Computed values

Calculations on PtAuIn2 in P-3m1 with HSE06 yield a unit cell volume (Z = 1) of 85.70 Å³. With r²SCAN+rVV10, we obtain for PdVO4 in I41md a unit cell volume of 243.8 Å³, a number of formula units Z of 4 and a volume per atom of 10.16 Å³.